Formula	Space group	Theory	Remark	Result
ZnMoO4	P2/c	HSE	-	unit-cell volume (Z = 2) 131.9 Å³
BiAmV₂O₈	I-4m2	r²SCAN	-	conventional cell volume (Z = 2) 343.0 Å³; volume per atom 14.29 Å³
Ca₂ZrN₂	P-3m1	r²SCAN+rVV10	-	conventional cell volume 86.00 Å³; number of atoms in the cell 5
CdHgZn2Te4	Cm	HSE	-	volume of the conventional unit cell 512.2 Å³; number of formula units Z 2; volume per atom 32.02 Å³
ScAlB₄	P6/mmm	r²SCAN+rVV10	-	cell volume V (Z = 1) 54.84 Å³
Ba₂Ge₂AsP₃	C2	PBEsol+D3(BJ)	-	conventional cell volume 400.4 Å³; number of formula units Z 2
LiCrS₂	C2/m	GGA-PBEsol	-	unit cell volume 119.4 Å³; number of formula units Z 2
BaPd₂PSb	P4mm	PET-OMat-S (machine-learned potential)	doubtful: it relaxed to a cell whose proportions differ from the given one's by over 8%	cell volume (Z = 1) 119.4 Å³; volume per atom 23.88 Å³
NaMn₂CrO₆	C2/c	GGA-PBEsol	-	unit cell volume (40 atoms) 471.6 Å³; volume per atom 11.79 Å³
Ca₂In₂O₅	Pnma	r²SCAN	-	unit cell volume (36 atoms) 510.8 Å³
NbMn₄Al	F-43m	r²SCAN	-	unit-cell volume 322.6 Å³; number of atoms in the cell 24
La2O2Se	I4/mmm	r²SCAN	-	unit cell volume 206.3 Å³; number of formula units Z 2
Mg₂GaAl₂	P2/m	GGA-PBEsol	-	volume of the unit cell 92.77 Å³; number of formula units Z 1
SrCaRuO₄	I4mm	MACE-MPA-0 (machine-learned potential)	-	unit cell volume 188.3 Å³; number of formula units Z 2
NaV₃O₇	Pmn2₁	r²SCAN+U	-	conventional cell volume (22 atoms) 275.4 Å³; volume per atom 12.52 Å³
L21 ZrNi₂Al	-	DFT-LDA	-	unit cell volume (Z = 4) 215.5 Å³
RbMnZrF₇	Cmcm	GGA-PBE	-	cell volume V (Z = 4) 631.2 Å³; volume per atom 15.78 Å³
Gd₄BiSbN₄	P4/mmm	HSE	-	cell volume V (Z = 1) 219.3 Å³
chalcopyrite CuGaTe₂	-	r²SCAN	-	cell volume (Z = 4) 437.3 Å³; volume per atom 27.33 Å³
Cs2ZnCl3F2	Amm2	PET-OMAD-S (machine-learned potential)	-	conventional cell volume (16 atoms) 423.3 Å³
Ta₂Nb₂Ni₅	Immm	HSE	-	unit cell volume 246.4 Å³; number of atoms in the cell 18
Pb₃CdTe₄	I4/mmm	GGA-PBEsol	-	cell volume V 1020 Å³; number of atoms in the cell 32
LiSiNO	Pmmn	GGA-PBEsol	-	conventional cell volume 60.51 Å³; number of formula units Z 2
YSc₃Ga₂N₆	Pmm2	GGA-PBE	-	volume of the unit cell 139.3 Å³; number of atoms in the cell 12; volume per atom 11.61 Å³